Q: What does r²SCAN give for Ag1 As1 O6 V1 (space group C2/c)?
A: The rms displacement along one axis at 0 K (Ag) is 0.037 Å, the rms displacement along one axis at 0 K (V) is 0.042 Å, the rms displacement along one axis at 0 K (As) is 0.036 Å and the rms displacement along one axis at 0 K (O) is 0.054 Å.

Task: estimate the r²SCAN result for S5 Ta1 W1 (space group C2/c).
Answer: lattice constant a 10.14 Å, lattice constant b 7.413 Å, lattice constant c 8.702 Å, density 5.802 g/cm³, mean distance to the nearest neighbour 2.330 Å and β of the conventional cell 113.2 °

Task: estimate the r2SCAN shifted to the HSE06 gap result for Ag2 F6 Pt1 (space group P4$_{2}$/mnm).
Answer: refractive index at long wavelengths 1.85, electronic permittivity 3.43, refractive index at 589 nm 1.95, birefringence at long wavelengths 0.023, birefringence at 589 nm 0.044 and Abbe number 10

Task: estimate the r²SCAN result for Al7 Ru5 Sc6 (space group P6$_{3}$/mcm).
Answer: magnetisation 0.018 T and spin polarisation at Fermi level 2 %

Q: What does r2SCAN+rVV10 with HSE06 band edges give for the Zr$_{3}$GeO$_{8}$(001) [I$\bar{4}$2m]/TaON(100) [P2$_{1}$/c] heterojunction?
A: The valence offset (film less substrate) is -1.66 eV and the conduction offset (film less substrate) is 0.98 eV.

Q: What does r²SCAN give for Cr1 Ru5 Zr6 (space group Immm)?
A: The mean Bader charge (Zr) is 1.46 e, the mean Bader charge (Cr) is -0.40 e and the mean Bader charge (Ru) is -1.67 e.

Q: What does r²SCAN give for Ba2 Cs1 O6 Re1 (space group R$\bar{3}$)?
A: The distance to the next valence band is 0.11 eV.

Task: estimate the r²SCAN result for Mn1 V3 Zr2 (space group R$\bar{3}$m).
Answer: formation energy -0.1 eV per atom

Q: What does r2SCAN+rVV10 give for I4/m Nb5Se4(110) on C2/c BiVO4(11-1)?
A: The shortest distance across is 2.03 Å and the interface dipole is -0.32 eV.

Task: estimate the r²SCAN result for Ir2 Nb1 Ta5 (space group P$\bar{4}$m2) (remark: metallic, and in good metals electrons carry most of the heat).
Answer: bulk over shear modulus 1.94, longitudinal sound speed 5.05 km/s, transverse sound speed 2.79 km/s, mean sound speed 3.11 km/s, Debye temperature 361 K and minimum lattice thermal conductivity 0.90 W/(m K)

Q: What does r²SCAN give for Ag1 F1 O9 W3 (space group Cc)?
A: The electron density of states mass is 8.1 m_e, the effective density of conduction states at 300 K is 5.8e+20 per cm³, the distance to the next conduction band is 0.00 eV, the hole mass is 5.1 m_e, the hole density of states mass is 10 m_e and the effective density of valence states at 300 K is 8.1e+20 per cm³.

Task: estimate the r²SCAN result for As1 Ni1 P2 Si1 (space group Cm).
Answer: states at the Fermi level 0.31 per eV per atom